Computed values

With r2SCAN, we obtain for orthorhombic ZrHf2N in Pnna, #52 an elastic constant (C11) of 287 GPa, an elastic constant (C12) of 71.9 GPa, an elastic constant (C13) of 84.0 GPa, an elastic constant (C22) of 294 GPa, an elastic constant (C23) of 77.2 GPa and an elastic constant (C33) of 271 GPa.

With r2SCAN+rVV10, we obtain for Sn4Sb2TeSe in Fmm2 an elastic constant (C44) of 7.5 GPa, an elastic constant (C55) of 32.3 GPa and an elastic constant (C66) of 15.3 GPa.

Calculations on SnSeS in C2/m with r2SCAN+rVV10 yield an elastic constant (C46) of -3.6 GPa.

Calculations on ScMnNiSi2 in I-4m2 with r2SCAN yield an elastic constant (C11) of 197 GPa, an elastic constant (C12) of 88.5 GPa, an elastic constant (C13) of 83.6 GPa, an elastic constant (C33) of 222 GPa, an elastic constant (C44) of 75.6 GPa and an elastic constant (C66) of 65.4 GPa.

Calculations on orthorhombic Co3Fe in Imma, #74 with r2SCAN yield an elastic constant (C11) of 294 GPa, an elastic constant (C12) of 154 GPa, an elastic constant (C13) of 160 GPa, an elastic constant (C22) of 381 GPa, an elastic constant (C23) of 72.8 GPa and an elastic constant (C33) of 380 GPa.

With r2SCAN+rVV10, we obtain for monoclinic Sn2SrBa2Sb4 in C2/m, #12 an elastic constant (C46) of -3.5 GPa.

With r2SCAN, we obtain for hexagonal WSi2 an elastic constant (C11) of 466 GPa, an elastic constant (C12) of 83.1 GPa, an elastic constant (C13) of 150 GPa, an elastic constant (C33) of 449 GPa and an elastic constant (C44) of 156 GPa.

With r2SCAN, we obtain for orthorhombic Mn2La3N5 in Immm, #71 an elastic constant (C11) of 230 GPa, an elastic constant (C12) of 87.9 GPa, an elastic constant (C13) of 80.0 GPa, an elastic constant (C22) of 292 GPa, an elastic constant (C23) of 100 GPa and an elastic constant (C33) of 287 GPa.

Calculations on SrSnB2S6 in R-3 with r2SCAN yield an elastic constant (C15) of -8.0 GPa.

With r2SCAN, we obtain for triclinic Ca3Sr4Ba5 in P-1, #2 an elastic constant (C44) of 4.3 GPa, an elastic constant (C55) of 10.1 GPa, an elastic constant (C66) of 6.1 GPa, an elastic constant (C14) of -0.5 GPa, an elastic constant (C15) of 0.1 GPa and an elastic constant (C16) of 5.0 GPa.

With r2SCAN, we obtain for 6H-ZnSe in P63mc, #186 an elastic constant (C11) of 108 GPa, an elastic constant (C12) of 49.5 GPa, an elastic constant (C13) of 37.5 GPa, an elastic constant (C33) of 123 GPa and an elastic constant (C44) of 25.7 GPa.

With r2SCAN, we obtain for monoclinic InNb2Ta2 in C2/m, #12 an elastic constant (C11) of 277 GPa, an elastic constant (C12) of 117 GPa, an elastic constant (C13) of 103 GPa, an elastic constant (C22) of 253 GPa, an elastic constant (C23) of 131 GPa and an elastic constant (C33) of 242 GPa.

With r2SCAN+rVV10, we obtain for monoclinic In2Zn3F8 in C2/m, #12 an elastic constant (C11) of 19.1 GPa, an elastic constant (C12) of 13.1 GPa, an elastic constant (C13) of 17.3 GPa, an elastic constant (C22) of 66.6 GPa, an elastic constant (C23) of 23.4 GPa and an elastic constant (C33) of 55.0 GPa.

Calculations on tetragonal Ti2ZrHfAs2 in I4mm, #107 with r2SCAN yield an elastic constant (C11) of 221 GPa, an elastic constant (C12) of 127 GPa, an elastic constant (C13) of 91.3 GPa, an elastic constant (C33) of 274 GPa, an elastic constant (C44) of 70.5 GPa and an elastic constant (C66) of 134 GPa.

Calculations on orthorhombic ZnMgF4 in Pnc2, #30 with r2SCAN yield an elastic constant (C44) of 60.2 GPa, an elastic constant (C55) of 40.9 GPa and an elastic constant (C66) of 51.8 GPa.

With r2SCAN, we obtain for Ba2Zn2GeSi in P4mm an elastic constant (C11) of 76.9 GPa, an elastic constant (C12) of 15.8 GPa, an elastic constant (C13) of 21.1 GPa, an elastic constant (C33) of 43.9 GPa, an elastic constant (C44) of 20.8 GPa and an elastic constant (C66) of 43.2 GPa.